## orthorhombic Rb$_2$GaBS$_4$ [Fddd, No. 70]
r2SCAN+rVV10 results
average partial charge on rubidium by Bader partitioning: 0.84 e
average partial charge on gallium by Bader partitioning: 1.29 e
average partial charge on boron by Bader partitioning: 1.55 e
average partial charge on sulfur by Bader partitioning: -1.13 e

## rhombohedral CsTl$_2$Sc$_3$F$_{12}$ (cesium thallium scandium fluoride) [R$\bar{3}$m, No. 166]
r2SCAN results
average partial charge on cesium by Bader partitioning: 0.93 e
average partial charge on thallium by Bader partitioning: 0.88 e
average partial charge on scandium by Bader partitioning: 2.26 e
average partial charge on fluorine by Bader partitioning: -0.79 e

## trigonal manganese dibromide (MnBr$_2$) [P$\bar{3}$m1, No. 164]
r2SCAN+U+rVV10 results
average partial charge on manganese by Bader partitioning: 1.35 e
average partial charge on bromine by Bader partitioning: -0.68 e

## trigonal TlGeSbO$_6$ [P$\bar{3}$1c, No. 163]
r2SCAN results
average partial charge on thallium by Bader partitioning: 1.78 e
average partial charge on germanium by Bader partitioning: 2.54 e
average partial charge on antimony by Bader partitioning: 3.07 e
average partial charge on oxygen by Bader partitioning: -1.23 e

## monoclinic Hf$_3$CoGa$_3$ intermetallic [C2/m, No. 12]
r2SCAN results
average partial charge on hafnium by Bader partitioning: 1.45 e
average partial charge on cobalt by Bader partitioning: -1.02 e
average partial charge on gallium by Bader partitioning: -1.11 e

## Ca4Pu3RuN8 [R-3m]
r2SCAN results
average partial charge on calcium by Bader partitioning: 1.44 e
average partial charge on plutonium by Bader partitioning: 1.99 e
average partial charge on ruthenium by Bader partitioning: 0.98 e
average partial charge on nitrogen by Bader partitioning: -1.59 e

## orthorhombic Zr$_5$NbMn$_6$ intermetallic [Immm, No. 71]
r2SCAN results
average partial charge on zirconium by Bader partitioning: 0.94 e
average partial charge on niobium by Bader partitioning: 0.10 e
average partial charge on manganese by Bader partitioning: -0.80 e

## monoclinic CeMgCl$_6$ (cerium magnesium chloride) [C2/m, No. 12]
r2SCAN+rVV10 results
average partial charge on cerium by Bader partitioning: 2.22 e
average partial charge on magnesium by Bader partitioning: 1.74 e
average partial charge on chlorine by Bader partitioning: -0.66 e

## cubic Co$_{25}$Al$_4$ intermetallic [I$\bar{4}$3m, No. 217]
r2SCAN results
average partial charge on cobalt by Bader partitioning: -0.30 e
average partial charge on aluminum by Bader partitioning: 1.89 e

## orthorhombic Y$_2$CoIrAl$_4$ intermetallic [Amm2, No. 38]
r2SCAN results
average partial charge on yttrium by Bader partitioning: 1.65 e
average partial charge on cobalt by Bader partitioning: -3.33 e
average partial charge on iridium by Bader partitioning: -4.24 e
average partial charge on aluminum by Bader partitioning: 1.07 e

## C10H10Cl6OZr [P-1]
r2SCAN+rVV10 results
average partial charge on zirconium by Bader partitioning: 2.49 e
average partial charge on hydrogen by Bader partitioning: 0.09 e
average partial charge on carbon by Bader partitioning: 0.09 e
average partial charge on oxygen by Bader partitioning: -1.28 e
average partial charge on chlorine by Bader partitioning: -0.51 e

## tetragonal Zr$_2$NbAu intermetallic [P4/mmm, No. 123]
r2SCAN results
average partial charge on zirconium by Bader partitioning: 1.07 e
average partial charge on niobium by Bader partitioning: -0.60 e
average partial charge on gold by Bader partitioning: -1.54 e

## hexagonal Zr$_6$PtSn$_2$ intermetallic [P$\bar{6}$2m, No. 189]
r2SCAN results
average partial charge on zirconium by Bader partitioning: 1.04 e
average partial charge on platinum by Bader partitioning: -2.66 e
average partial charge on tin by Bader partitioning: -1.80 e

## tetragonal Sc$_5$CuAg$_4$ intermetallic [P4/mmm, No. 123]
r2SCAN results
average partial charge on scandium by Bader partitioning: 1.53 e
average partial charge on copper by Bader partitioning: -1.56 e
average partial charge on silver by Bader partitioning: -1.53 e

## C7H16AgB11N4 [P-1]
r2SCAN+rVV10 results
average partial charge on silver by Bader partitioning: 0.75 e
average partial charge on boron by Bader partitioning: 0.71 e
average partial charge on carbon by Bader partitioning: 0.36 e
average partial charge on nitrogen by Bader partitioning: -1.28 e
average partial charge on hydrogen by Bader partitioning: -0.37 e

## cubic HfPdPtIn intermetallic [F$\bar{4}$3m, No. 216]
r2SCAN results
average partial charge on hafnium by Bader partitioning: 1.84 e
average partial charge on palladium by Bader partitioning: -0.84 e
average partial charge on platinum by Bader partitioning: -1.52 e
average partial charge on indium by Bader partitioning: 0.53 e

## tetragonal LaCuSbO [P4/nmm, No. 129]
r2SCAN results
average partial charge on lanthanum by Bader partitioning: 1.98 e
average partial charge on copper by Bader partitioning: 0.04 e
average partial charge on antimony by Bader partitioning: -0.67 e
average partial charge on oxygen by Bader partitioning: -1.35 e

## orthorhombic Mg$_3$Pt$_5$ intermetallic [Cmmm, No. 65]
r2SCAN results
average partial charge on magnesium by Bader partitioning: 1.63 e
average partial charge on platinum by Bader partitioning: -0.98 e

## Fe3O2F4 [C2/m]
r2SCAN+U results
average partial charge on iron by Bader partitioning: 1.87 e
average partial charge on oxygen by Bader partitioning: -1.22 e
average partial charge on fluorine by Bader partitioning: -0.79 e

## tetragonal Mg$_4$Pd$_5$Au$_4$ intermetallic [I4/m, No. 87]
r2SCAN results
average partial charge on magnesium by Bader partitioning: 1.62 e
average partial charge on palladium by Bader partitioning: -0.68 e
average partial charge on gold by Bader partitioning: -0.77 e

## monoclinic Ca$_2$BiMnO$_6$ (calcium bismuth manganese oxide) [P2$_1$/m, No. 11]
r2SCAN+U results
average partial charge on calcium by Bader partitioning: 1.61 e
average partial charge on bismuth by Bader partitioning: 2.57 e
average partial charge on manganese by Bader partitioning: 1.84 e
average partial charge on oxygen by Bader partitioning: -1.27 e

## claudetite (As2O3) [P21/c]
r2SCAN+rVV10 results
average partial charge on arsenic by Bader partitioning: 1.81 e
average partial charge on oxygen by Bader partitioning: -1.21 e

## monoclinic Sr$_2$PtGa intermetallic [P2$_1$/m, No. 11]
r2SCAN results
average partial charge on strontium by Bader partitioning: 1.31 e
average partial charge on platinum by Bader partitioning: -1.87 e
average partial charge on gallium by Bader partitioning: -0.74 e

## orthorhombic Y$_3$Ni$_2$Sn$_7$ intermetallic [Cmmm, No. 65]
r2SCAN results
average partial charge on yttrium by Bader partitioning: 1.60 e
average partial charge on nickel by Bader partitioning: -0.64 e
average partial charge on tin by Bader partitioning: -0.50 e

## orthorhombic PtCu$_5$Al$_2$ intermetallic [Pbam, No. 55]
r2SCAN results
average partial charge on platinum by Bader partitioning: -1.92 e
average partial charge on copper by Bader partitioning: -0.32 e
average partial charge on aluminum by Bader partitioning: 1.77 e

## tetragonal Mg$_4$CuZn intermetallic [I422, No. 97]
r2SCAN results
average partial charge on magnesium by Bader partitioning: 1.21 e
average partial charge on copper by Bader partitioning: -2.47 e
average partial charge on zinc by Bader partitioning: -2.38 e

## AsSF [P21/m]
r2SCAN+rVV10 results
average partial charge on arsenic by Bader partitioning: 1.26 e
average partial charge on sulfur by Bader partitioning: -0.54 e
average partial charge on fluorine by Bader partitioning: -0.72 e

## orthorhombic Ca$_5$Bi$_6$O$_8$Cl$_{12}$ [Immm, No. 71]
r2SCAN results
average partial charge on calcium by Bader partitioning: 1.61 e
average partial charge on bismuth by Bader partitioning: 1.92 e
average partial charge on oxygen by Bader partitioning: -1.27 e
average partial charge on chlorine by Bader partitioning: -0.79 e

## tetragonal Cu$_5$Zn$_4$ intermetallic [I4/mmm, No. 139]
r2SCAN results
average partial charge on copper by Bader partitioning: -0.10 e
average partial charge on zinc by Bader partitioning: 0.13 e

## VIr2Al8 [Immm]
r2SCAN results
average partial charge on vanadium by Bader partitioning: -0.13 e
average partial charge on iridium by Bader partitioning: -5.10 e
average partial charge on aluminum by Bader partitioning: 1.29 e

## monoclinic La$_2$ScInO$_6$ (lanthanum scandium indium oxide) [P2$_1$/c, No. 14]
r2SCAN results
average partial charge on lanthanum by Bader partitioning: 2.14 e
average partial charge on scandium by Bader partitioning: 2.08 e
average partial charge on indium by Bader partitioning: 1.93 e
average partial charge on oxygen by Bader partitioning: -1.38 e

## Sr3Pd4In4 [I-43m]
r2SCAN results
average partial charge on strontium by Bader partitioning: 1.37 e
average partial charge on palladium by Bader partitioning: -0.90 e
average partial charge on indium by Bader partitioning: -0.13 e